| formula | space group | method | heat of formation [eV/atom] | measured |
|---|---|---|---|---|
| Ti4O7 | P-1 | revPBE+D3 | -2.9 | formation enthalpy = -3.2078 eV/atom (single crystal, 298.15 K, 3rd law equilibria) |